First-principles data

LDA gives K4ZnSb2 (space group R-3m) a unit cell volume (hexagonal axes) of 812.8 Å³ and a number of formula units Z of 3.
r²SCAN predicts that Sc4RhCo2Zn (space group R-3m) (remark: doubtful: a missing or small moment may come from starting with too little spin, or none) has a unit cell volume (hexagonal axes) of 387.9 Å³ and a number of atoms in the cell of 24.
r2SCAN+rVV10 predicts that NbS2 (space group P-6m2) has a unit-cell volume (Z = 4) of 235.8 Å³.
GGA-PBE gives rhombohedral Ca₂IP (space group #166) a cell volume V (hexagonal axes, Z = 3) of 360.0 Å³.